Simulation summary

Q: What does r²SCAN give for Au1 In2 La8 (C2/m, monoclinic)?
A: The energy above hull is 34 meV/atom, the cohesive energy is 4.03 eV/atom, the states at Fermi level is 0.81 per eV per atom, the unenhanced Sommerfeld coefficient is 21.1 mJ/(mol K²), the density is 7.10 g/cm³ and the formation energy with spin-orbit coupling is -0.430 eV/atom.

Q: What does r²SCAN give for Cu1 Mg3 Sr1 (P2₁/m, monoclinic)?
A: The energy above hull is 83 meV/atom, the cohesive energy is 2.19 eV/atom, the states at Fermi level is 0.51 per eV per atom, the unenhanced Sommerfeld coefficient is 6.00 mJ/(mol K²) and the density is 3.01 g/cm³.

Task: estimate the r²SCAN result for Ge1 Ni14 Sb1 (P4/mmm, tetragonal).
Answer: energy above hull 53 meV/atom, cohesive energy 4.51 eV/atom, states at Fermi level 1.02 per eV per atom, unenhanced Sommerfeld coefficient 38.6 mJ/(mol K²), density 9.40 g/cm³ and formation energy with spin-orbit coupling -0.039 eV/atom

Q: What does r²SCAN give for Co1 Pd1 Ti4 (P4/mmm, tetragonal)?
A: The energy above hull is 9 meV/atom, the cohesive energy is 4.95 eV/atom, the states at Fermi level is 0.65 per eV per atom, the unenhanced Sommerfeld coefficient is 9.24 mJ/(mol K²) and the density is 6.51 g/cm³.

Q: What does r²SCAN give for Ni6 Si1 Y12 (Im3̄, cubic)?
A: The energy above hull is 29 meV/atom, the cohesive energy is 4.64 eV/atom, the states at Fermi level is 0.90 per eV per atom, the unenhanced Sommerfeld coefficient is 40.3 mJ/(mol K²) and the density is 5.34 g/cm³.

Task: estimate the r²SCAN result for Au2 Ba1 Pu1 Sn2 (P3̄m1, trigonal).
Answer: energy above hull 0.0 meV/atom, cohesive energy 3.85 eV/atom, states at Fermi level 0.57 per eV per atom, unenhanced Sommerfeld coefficient 8.04 mJ/(mol K²), density 10.1 g/cm³ and formation energy with spin-orbit coupling -0.744 eV/atom

Task: estimate the r²SCAN result for La1 Pt1 Si2 (Cmcm, orthorhombic).
Answer: energy above hull 0.0 meV/atom, cohesive energy 5.84 eV/atom, states at Fermi level 0.33 per eV per atom, unenhanced Sommerfeld coefficient 3.12 mJ/(mol K²), density 8.23 g/cm³ and formation energy with spin-orbit coupling -1.099 eV/atom

Task: estimate the r²SCAN result for Ga2 Mg1 Pd3 (P3̄m1, trigonal).
Answer: energy above hull 24 meV/atom, cohesive energy 3.95 eV/atom, states at Fermi level 0.36 per eV per atom, unenhanced Sommerfeld coefficient 5.04 mJ/(mol K²) and density 9.04 g/cm³

Q: What does r²SCAN give for NaCl-type manganese mononitride (MnN)?
A: The energy above hull is 0.0 meV/atom, the cohesive energy is 4.60 eV/atom, the states at Fermi level is 0.30 per eV per atom, the unenhanced Sommerfeld coefficient is 1.44 mJ/(mol K²) and the density is 6.23 g/cm³.

Task: estimate the r²SCAN result for As1 O5 Te1 (C2/c, monoclinic).
Answer: energy above hull 85 meV/atom, cohesive energy 3.79 eV/atom, states at Fermi level 0.06 per eV per atom, unenhanced Sommerfeld coefficient 1.05 mJ/(mol K²), density 4.60 g/cm³ and formation energy with spin-orbit coupling -1.011 eV/atom

Task: estimate the r²SCAN result for Ba2 Ge3 Ni1 (Fmmm, orthorhombic).
Answer: energy above hull 38 meV/atom, cohesive energy 3.97 eV/atom, states at Fermi level 0.70 per eV per atom, unenhanced Sommerfeld coefficient 9.90 mJ/(mol K²) and density 5.81 g/cm³

Task: estimate the r²SCAN result for SrCa2Pd7B2 (R-3m).
Answer: energy above hull 47 meV/atom, cohesive energy 4.55 eV/atom, states at Fermi level 0.22 per eV per atom, unenhanced Sommerfeld coefficient 6.2 mJ/(mol K²) and density 7.65 g/cm³

Q: What does r²SCAN give for Ba5Bi3O11 (Amm2)?
A: The energy above hull is 75 meV/atom, the cohesive energy is 4.64 eV/atom, the states at Fermi level is 0.03 per eV per atom, the unenhanced Sommerfeld coefficient is 1.1 mJ/(mol K²), the density is 7.05 g/cm³ and the formation energy with spin-orbit coupling is -2.029 eV/atom.

Q: What does r²SCAN give for Cu1 Pd14 Ta1 (P4/mmm, tetragonal)?
A: The energy above hull is 21 meV/atom, the cohesive energy is 4.51 eV/atom, the states at Fermi level is 0.82 per eV per atom, the unenhanced Sommerfeld coefficient is 31.0 mJ/(mol K²), the density is 12.12 g/cm³ and the formation energy with spin-orbit coupling is -0.179 eV/atom.

Q: What does r²SCAN give for Al6 Sc1 Ti1 (P6̄m2, hexagonal)?
A: The energy above hull is 80 meV/atom, the cohesive energy is 4.16 eV/atom, the states at Fermi level is 0.37 per eV per atom, the unenhanced Sommerfeld coefficient is 6.96 mJ/(mol K²) and the density is 3.24 g/cm³.

Task: estimate the r²SCAN result for Ir1 La6 Mg23 (Fm3̄m, cubic).
Answer: energy above hull 0.0 meV/atom, cohesive energy 2.52 eV/atom, states at Fermi level 0.86 per eV per atom, unenhanced Sommerfeld coefficient 60.9 mJ/(mol K²), density 3.35 g/cm³ and formation energy with spin-orbit coupling -0.181 eV/atom

Task: estimate the r²SCAN result for Al1 Ca1 Ge2 Pd1 (I4̄m2, tetragonal).
Answer: energy above hull 89 meV/atom, cohesive energy 4.12 eV/atom, states at Fermi level 0.21 per eV per atom, unenhanced Sommerfeld coefficient 2.40 mJ/(mol K²) and density 5.66 g/cm³

Task: estimate the r²SCAN result for Cu2 Ni1 Y2 (C2/m, monoclinic).
Answer: energy above hull 18 meV/atom, cohesive energy 4.41 eV/atom, states at Fermi level 0.58 per eV per atom, unenhanced Sommerfeld coefficient 6.85 mJ/(mol K²) and density 6.35 g/cm³

Task: estimate the r²SCAN result for Au8 Cu4 Sr1 (I4/mmm, tetragonal).
Answer: energy above hull 5 meV/atom, cohesive energy 3.69 eV/atom, states at Fermi level 0.25 per eV per atom, unenhanced Sommerfeld coefficient 7.5 mJ/(mol K²), density 14.4 g/cm³ and formation energy with spin-orbit coupling -0.248 eV/atom

Q: What does r2SCAN+rVV10 give for Ir1 Rb1 Rh1 Sb2 (I4̄m2, tetragonal)?
A: The energy above hull is 5 meV/atom, the cohesive energy is 4.41 eV/atom, the states at Fermi level is 0.30 per eV per atom, the unenhanced Sommerfeld coefficient is 3.50 mJ/(mol K²), the density is 8.02 g/cm³ and the formation energy with spin-orbit coupling is -0.430 eV/atom.

Task: estimate the r²SCAN result for Au4 Th1 (C2/m, monoclinic).
Answer: energy above hull 50 meV/atom, cohesive energy 4.50 eV/atom, states at Fermi level 0.40 per eV per atom, unenhanced Sommerfeld coefficient 4.70 mJ/(mol K²), density 16.11 g/cm³ and formation energy with spin-orbit coupling -0.581 eV/atom

Q: What does r²SCAN give for Ba4 La1 O12 Pu3 (Im3̄m, cubic)?
A: The energy above hull is 62 meV/atom, the cohesive energy is 6.05 eV/atom, the states at Fermi level is 0.76 per eV per atom, the unenhanced Sommerfeld coefficient is 36.0 mJ/(mol K²), the density is 7.71 g/cm³ and the formation energy with spin-orbit coupling is -3.293 eV/atom.

Task: estimate the r²SCAN result for Ga3 In1 La2 (Fmmm, orthorhombic).
Answer: energy above hull 27 meV/atom, cohesive energy 3.88 eV/atom, states at Fermi level 0.46 per eV per atom, unenhanced Sommerfeld coefficient 6.48 mJ/(mol K²) and density 6.56 g/cm³

Q: What does r²SCAN give for Cr1 Nb1 W4 (P4/mmm, tetragonal)?
A: The energy above hull is 106 meV/atom, the cohesive energy is 6.90 eV/atom, the states at Fermi level is 0.43 per eV per atom, the unenhanced Sommerfeld coefficient is 6.12 mJ/(mol K²), the density is 15.72 g/cm³ and the formation energy with spin-orbit coupling is 0.073 eV/atom.